DFT results

We ran r²SCAN on As on N's site next to As on N's site in wurtzite GaN (P63mc) and found that its lowest calculated energy vs. the NN pair (charge 0, separation 4.5 Å) is -0.11 eV.